Computed values

Zr2CoNi2PdGe3 (space group Amm2) by GGA-PBEsol -> volume of the unit cell (18 atoms) 260.2 Å³
rhombohedral MnTl3Na3I8 (space group R-3m) by r²SCAN+U+rVV10 -> volume of the conventional unit cell (hexagonal axes) 1735 Å³, number of formula units Z 3, volume per atom 38.55 Å³